{"formula": "C₂₆H₁₆N₆", "sg": "P1̄", "xc": "r2SCAN+rVV10", "elastic constant (C24) [GPa]": -3.2, "elastic constant (C25) [GPa]": -2.4, "elastic constant (C26) [GPa]": 2.9, "elastic constant (C34) [GPa]": -2.6, "elastic constant (C35) [GPa]": 1.6, "elastic constant (C36) [GPa]": 1.6}